First-principles data

Au2CuAl [P4/mmm] by r2SCAN → ε2 at 3 eV excluding the intraband (Drude) term 11, ε2 at 5 eV excluding the intraband (Drude) term 5.0
PdS3Se2Y6 [C2/m] by r2SCAN (remark: metallic, and in good metals electrons carry most of the heat) → bulk/shear modulus ratio 1.89, longitudinal speed of sound 5.13 km s⁻¹, transverse sound velocity 2.86 km s⁻¹, Debye sound velocity vD 3.18 km s⁻¹, Debye temperature (ΘD) 335 K, κL,min 0.75 W/mK
CaS3Ti [Pnma], p-type conduction by r2SCAN + SOC (remark: The undoped crystal's own electrons and holes change the coefficient by 10 μV/K or more up to 10¹⁸ per cm³ at 600 K and up to 10¹⁹ at 900 K, and the second set's often at heavier doping and lower temperature too. Those values, of which some even have their sign reversed, hang on the gap, and on giving electrons and holes the same relaxation time. r2SCAN usually makes a gap too narrow. HSE06 gives these bands a gap of 1.00 eV) → S at carrier concentration 1e+18 cm⁻³ and T = 300 K 374 μV K⁻¹, S at carrier concentration 1e+19 cm⁻³ and T = 300 K 200 μV K⁻¹, S at carrier concentration 1e+20 cm⁻³ and T = 300 K 92 μV K⁻¹, S at carrier concentration 1e+21 cm⁻³ and T = 300 K 47 μV K⁻¹
NdO6Sr2Ta [P2_1/c], N substitutional on O, site 4e at 0.37 0.27 0.56 by r2SCAN with HSE06 band edges → zero-phonon transition energy for electron capture by the q = 0 defect 3.12 eV, dFC (electron capture, initial charge state 0) 1.34 eV, avg. phonon energy (e⁻ capture at q = 0) 47 meV, lower-bound Huang-Rhys factor for capture of an electron by the defect with charge 0 28.4, classical barrier height Eb for radiationless electron capture at defect charge 0 0.59 eV, peak photon energy emitted if electron capture by the 0 charge state is radiative 1.78 eV
As2O2Se [I4/mmm] by BEEF-vdW → near-Fermi-level density of states (DOS, window half-width ≈ 0.2 eV) 0.068 states/eV per atom
ordered Cd0.2Zn0.8Se [R3m] by vdW-DF-cx → V/N 24 Å³/atom
C9H9F3N2O3S [P2_1] by r2SCAN+rVV10 → avg. Bader vol. (C) 6.9 Å3, avg. Bader vol. (H) 5.1 Å3, avg. Bader vol. (O) 17.1 Å3, avg. Bader vol. (N) 12.3 Å3, avg. Bader vol. (S) 26.4 Å3, avg. Bader vol. (F) 14.6 Å3
NbTaTi [P3m1] by r2SCAN+SOC → near-Fermi-level density of states (DOS, window half-width ≈ 0.4 eV) 1.353 states/eV per atom
As2SO6 [P21212], Al on As's site, in the growth that favours it most by r2SCAN+rVV10 with HSE06 band edges (remark: further charges may be stable) → defect formation energy at mid-gap 2.42 eV
Mn3Pt12Ru [P4/mmm] by r2SCAN → m(Ru) 2.15 Bohr magnetons
Co9Ta2Zr [R-3m] by r2SCAN → Zr-site Vzz 6.73 ×10²¹ V/m², EFG asymmetry parameter η at the Zr site 0.00, magnitude of CQ(Zr) 28.7 MHz, highest ν_NQR(Zr) 8.60 MHz, Ta-site Vzz 14.1 ×10²¹ V/m², EFG asymmetry parameter η at the Ta site 0.00
ordered Ga0.25Al0.75N [Pm] by r2SCAN (remark: signs depend on the cell's orientation) → piezoelectric coefficient d31 0.0 pC/N, piezoelectric coefficient d32 -0.1 pC/N, piezoelectric coefficient d33 0.1 pC/N, piezoelectric coefficient d35 -2.8 pC/N
AlCu4Ge3Y2 [P-4m2] by r2SCAN → average net Bader charge per Y atom 1.72 e, average net Bader charge per Cu atom -0.65 e, average net Bader charge per Al atom 1.41 e, average net Bader charge per Ge atom -0.74 e
Al2Au3Zr2 [C2/m] by r2SCAN → Zr 4d PDOS at EF (states/eV/Zr atom) 0.82, Au 5d PDOS at EF (states/eV/Au atom) 0.074, Al 3p PDOS at EF (states/eV/Al atom) 0.20
CdCl8Li2Pu [P2/m] by HSE06 → calculated energy gap 2.1 eV
NbSbSi (001) [P4/nmm] by r2SCAN → work function 4.9 eV